First-principles data

ThTe(111) on a hexagonal MoS2(0001) substrate by r2SCAN+rVV10 (remark: this method failed a lab check: work of separation) → work of separation per unit area 1.65 J m⁻²
Ruddlesden–Popper Ti3Gd2Na2O10 by r2SCAN meta-GGA → mh (∥ ab) 1.8 m_e
cubic yttrium oxide fluoride in F-43m, n-type conduction by r2SCAN + SOC → thermopower at 600 K for a doping level of 1e+18 cm⁻³ -776 μV/K, thermopower at 600 K for a doping level of 1e+19 cm⁻³ -578 μV/K, thermopower at 600 K for a doping level of 1e+20 cm⁻³ -381 μV/K, thermopower at 600 K for a doping level of 1e+21 cm⁻³ -193 μV/K
Sb2Te3(0001) on a CuPN2(100) substrate by r2SCAN+rVV10 → work of separation per unit area 0.538 J m⁻², shortest interatomic distance across the interface 2.46 Å, interface dipole Δ -0.125 eV
PdMnHg in P4/nmm by DFT (PBEsol) (remark: not the ground state) → ρ 12.63 g/cc, mean nearest-neighbour distance 2.670 Å, lattice constant a 2.923 Å, cell parameter along the c axis 11.14 Å, ⟨dNN⟩ (Mn site, 14-fold coordination) 2.771 Å
iseite (Mo3Mn2O8) by r2SCAN+U → distance to the convex hull 72 meV/atom, ρ 5.82 g/cc; vs measured: density 5.75 g/cm³ (pycnometry)
Nb2V3Pt in P63/mmc by r2SCAN meta-GGA → calculated SOC-corrected band gap 0.00 eV
Ir2La5O12 in C2/m, (100) slab, top layer 2 La, then 4 O, from the bulk band edges by HSE06 hybrid DFT → surface EA 1.9 eV
WKSbO6 in Ima2 by HSE06 hybrid DFT → calculated minimum direct band gap 4.67 eV, calculated SOC-corrected band gap 4.44 eV, calculated min. direct gap (incl. SOC) 4.56 eV
Ni4SnSiO8 in F-43m, at 4 GPa by SevenNet-l3i5 (machine-learned potential) → wavenumber of the lowest-lying optical phonon at the Brillouin zone centre (negative if imaginary) 124.6 cm⁻¹
PuLiNaBr6 in P-31c by r2SCAN+U → calculated energy band gap 1.1 eV
BaCuRu5O11 in P63mc by r2SCAN + SOC → Cu orbital moment for magnetization along the c axis 0.062 Bohr magnetons, orbital moment of Cu for a-axis magnetisation 0.020 Bohr magnetons
YCu2Si2 in I4/mmm by DFT (PBEsol) → compression modulus 129 GPa
Bi4Se3S3 in Pmc2_1, Se vacancy, 2a position (0, 0.05, 0.71), optimal growth conditions for forming this defect by r2SCAN+rVV10 with HSE06 band edges (remark: further charges may be stable) → formation energy for EF in the middle of the band gap 0.29 eV
Bi2Ag2Ba in P4/nmm by r2SCAN+rVV10 → N_5d(EF) of Ba in states/(eV·Ba atom) 0.24, N_4d(EF) of Ag in states/(eV·Ag atom) 0.077, N_6s(EF) of Bi in states/(eV·Bi atom) 0.021, N_6p(EF) of Bi in states/(eV·Bi atom) 0.51
PbLuCuS3 in Cmcm by r2SCAN meta-GGA → EFG tensor eigenvalue Vzz for Cu 1.51 ×10²¹ V/m², ηQ(Cu) 0.86, Cu quadrupolar coupling constant CQ (absolute value) 8.05 MHz, Cu NQR frequency ν_NQR (highest line) 4.49 MHz
W3TaSSe7 in Cm, neutral W antisite on the Se site (site 1 of 7), 24-atom host supercell by r2SCAN+rVV10 → density of states within about 0.4 eV of the Fermi energy 0.391 states/eV per atom
SnTe(111) on a K2O(111) substrate by r2SCAN+rVV10 → work of separation per unit area 0.95 J m⁻², shortest interatomic distance across the interface 2.06 Å, interface dipole Δ 3.36 eV
Y2Ni3AgSi4 in P-4m2 by r2SCAN meta-GGA → electron occupation of the 3p subshell per silicon atom 3.1, mean energy of the filled silicon 3p states measured from the Fermi level -3.58 eV
SiC(100) (F-43m) on a FeAs2(101) substrate by r2SCAN+rVV10 → shortest interatomic distance across the interface 2.11 Å
GaHgSbTe in R3m by Boltzmann equation in r2SCAN+rVV10 (remark: without scattering by electrons) → κph anisotropy ratio (max/min, 300 K, r2SCAN-BTE) 1.80, r2SCAN BTE phonon thermal conductivity κph in the direction of poorest heat conduction at 300 K 1.21 W/m-K, κl,avg (300 K, phonon BTE, r2SCAN) 1.85 W/m-K, average κ_lat (r2SCAN+vdW, 300 K, grain size 20 nm) 1.01 W/m-K
Cd3HgS2Se2 in R3m, +1.6% biaxial strain in the (11-20) plane, other dimensions held by HSE06 hybrid DFT → calculated energy band gap 1.1 eV
Ca5GaBr5 in C2/m by r2SCAN+rVV10 → average volume per atom 31 Å3/atom
Ta5Rh4Ir in P4/mmm by r2SCAN meta-GGA → bulk resistivity times mean free path along the axis where the product is largest 8.34 ×10⁻¹⁶ Ω m²
cubic ZrO2(111) on an InSb(111)A substrate by r2SCAN+rVV10 → work of separation per unit area 0.359 J m⁻², shortest interatomic distance across the interface 2.69 Å
Fe2Y3Ge4 in C2/m by r2SCAN meta-GGA → compression modulus 90 GPa
MgZn4Ga2 in P-1 by r2SCAN meta-GGA → bulk resistivity times mean free path along the axis where the product is largest 17.4 ×10⁻¹⁶ Ω m²
DyAsS in Pnma by r2SCAN + SOC (remark: The undoped crystal's own electrons and holes change the coefficient by 10 μV/K or more up to 10¹⁹ per cm³ at 300 K, up to 10¹⁹ at 600 K and up to 10²⁰ at 900 K, and the second set's often at heavier doping and lower temperature too. Those values, of which some even have their sign reversed, hang on the gap, and on giving electrons and holes the same relaxation time. r2SCAN usually makes a gap too narrow. In the DFT code and without spin-orbit coupling, HSE06 gives these bands a gap of 0.03 eV) → Seebeck coefficient Sa of the undoped material at 300 K 189 μV/K, Seebeck coefficient Sa of the undoped material at 600 K 94 μV/K, Seebeck coefficient Sa of the undoped material at 900 K 81 μV/K, intrinsic Seebeck coefficient along the b axis at 300 K -140 μV/K, intrinsic Seebeck coefficient along the b axis at 600 K -92 μV/K, intrinsic Seebeck coefficient along the b axis at 900 K -80 μV/K
CaIrInGa in Cmc21 by r2SCAN meta-GGA → ħω_p 4.74 eV, rms band velocity at the Fermi level 5.94 ×10⁵ m/s, product of resistivity and mean free path 14.0 ×10⁻¹⁶ Ω m², lowest plasma frequency ωp 3.08 eV, highest plasma frequency ωp in any direction 5.45 eV, resistivity–mean free path product along the best axis 10.9 ×10⁻¹⁶ Ω m²
half-Heusler LiCaP in F-43m by TASK → me* 0.66 m_e
Pd7Sc in Fm-3m by r2SCAN meta-GGA → EFG tensor eigenvalue Vzz for Sc 0.00 ×10²¹ V/m²
AgAs2 in P2_1/c by r2SCAN meta-GGA → EFG tensor eigenvalue Vzz for Ag -6.95 ×10²¹ V/m², ηQ(Ag) 0.69